Calculated properties

Task: estimate the r2SCAN result for lutetium incorporated on the hafnium site in a-Al25Hf12.5O62.5 (averaged over sites, EF = E_VBM, μ_Lu and μ_Hf from the hcp metals) (remark: the same calculation in HSE06 failed its lab check; a learned potential made the glass).
Answer: formation energy of the 0 charge state 2.34 eV and formation energy of the -1 charge state 2.62 eV

Task: estimate the HSE06 result for chlorine incorporated on the nitrogen site in a-Si42.86N57.14 (at.%) (site-averaged, EF at the VBM, chemical potentials referenced to molecular Cl2 and N2) (remark: this method failed its lab check in oxides; a learned potential made the glass; a lower structure may be missing; the carrier often lies away from the defect).
Answer: formation energy of the -1 charge state 6.02 eV

Task: estimate the r2SCAN result for Sn on Al's site in amorphous Al2O3 (mean over sites, Fermi level at the valence band's top, against grey Sn and fcc Al) (remark: the same calculation in HSE06 failed its lab check; a learned potential made the glass).
Answer: formation energy of the +1 charge state 3.04 eV, formation energy of the 0 charge state 5.56 eV and formation energy of the -1 charge state 7.75 eV